Computed values

We ran PET-OMat-S (machine-learned potential) on Pt5Au (space group P4/mmm) and found that its cell volume V is 95.80 Å³ and its number of formula units Z is 1.

When KI (space group Fm-3m) is calculated with PBE+D3(BJ), the cell volume V is 341.7 Å³ and the number of atoms in the cell is 8.

We ran LDA on FeCo2Pt (space group C2/m) and found that its cell volume V (8 atoms) is 92.72 Å³ and its volume per atom is 11.59 Å³.

When La4AlSbS2 (space group P2/m) is calculated with MACE-MPA-0 (machine-learned potential), the cell volume V (Z = 1) is 236.6 Å³.